Simulation summary

crystal  symmetry  system  functional  remark  absorption onset (α = 1 μm⁻¹) with SOC [eV]
Zn₄Sn₂SeS₃Cl₈  P2/c, #13  gap: HSE06, wavelength: 589, thickness: 500  r2SCAN with spin-orbit coupling, by independent particles and with the shift to HSE06's gap, where absorption reaches 1 per μm  by direct transitions alone, 0.48 eV above the indirect gap  2.78